Calculated properties

| Crystal | Space group | Functional | Result | expt. |
|---|---|---|---|---|
| K₂Hf(AsO₄)₂ | P3̄, No. 147 | HSE06 | calculated minimum vertical gap between the valence and conduction bands 6.19 eV; calculated band gap including spin-orbit coupling 6.12 eV | - |
| BaTaNbO₆ | P2/m, No. 10 | r2SCAN | density 6.75 g cm⁻³; formation energy with respect to competing phases 1 meV/atom; cohesive energy 6.92 eV/atom | - |
| K₂UGeO₆ | P4₂/m, No. 84 | r2SCAN+rVV10 | enthalpy of formation -2.60 eV/atom | - |
| BaZn₄O₅ | Cmmm, No. 65 | r2SCAN | density 6.38 g cm⁻³; formation energy with respect to competing phases 52 meV/atom; cohesive energy 4.05 eV/atom | - |
| TiMoC | I4̄m2, No. 119 | PET-OMAD-S (machine-learned potential) | lowest zone-center optical phonon frequency (negative if imaginary) 151.6 cm-1 | - |
| Na₂Zn(OH)₄ | P2₁/c, No. 14 | r2SCAN | mean atomic volume 9.5 Å³ per atom | - |
| hcp Li | P6₃/mmc, No. 194 | PBEsol | DOS within ~0.4 eV of EF 0.473 states/eV per atom; modulus of rigidity (Hill average) 5.83 GPa; Hill Young's modulus EH 15.32 GPa; C11 20.70 GPa; C12 12.92 GPa; C13 6.64 GPa | Li (Im-3m): Young's modulus = 11.47 GPa; Li (bcc, Im-3m): shear modulus = 4.24 GPa (298 K) |
| delafossite CuFeO₂ | - | r2SCANh | calculated minimum vertical gap between the valence and conduction bands 1.70 eV; density 5.56 g cm⁻³ | density = 5.52 g/cm³ (delafossite, calculated from cell of artificial material, X-ray density) |